DFT results

[HSE06] Li1 Nb3 O8 (P2₁/c): electronic permittivity = 4.80, refractive index = 2.19, birefringence = 0.094, reflectance below the gap = 0.139, electronic polarisability = 18.4 Å³ per formula unit
[r2SCAN] N4 Pt1 Ti6 (Cmcm): unscreened plasma energy of free electrons = 3.19 eV, least unscreened plasma energy over polarisations = 2.02 eV, lowest plasmon = 11.86 eV, plasmonic quality −ε1/ε2 at 633 nm = 0.26, sunlight absorbed by an opaque piece = 39 %, daylight through a 10 nm film = 28 %
[MACE-MPA-0 (machine-learned potential)] Ti1 V4 W1 (F4̄3m): lowest optical phonon at the zone centre (negative if imaginary) = 99.46 cm⁻¹
[DSH] Ag1 Ca1 I1 Se1 (R3̄m), on the lattice of CaAgTeI: computed smallest direct gap = 3.394 eV
[Ziman's formula (on r2SCAN's electron-phonon coupling, with PBEsol's spin-orbit correction)] C2 Ta2 Ti1 (C2/c): rise of the phonon-limited resistivity with temperature at 300 K in r2SCAN, with any correction for spin-orbit coupling = 0.416 % per K
[PET-OMAD-S (machine-learned potential)] Al3 As1 Ga1 N3 (P3m1), -2.4% biaxial strain in the (0001) plane, other dimensions held (remark: without LO-TO splitting): highest zone-center phonon = 727 cm⁻¹
[r2SCAN] Cr1 Pd6 Zn1 (P4/mmm): elastic constant (C11) = 210 GPa, elastic constant (C12) = 148 GPa, elastic constant (C13) = 149 GPa, elastic constant (C33) = 207 GPa, elastic constant (C44) = 79.9 GPa, elastic constant (C66) = 78.2 GPa
[PBEsol] Al2 Ga1 N6 Sc3 (P3m1), on the lattice of In3GaAl2N6: lowest optical phonon at the zone centre (negative if imaginary) = 68.82 cm⁻¹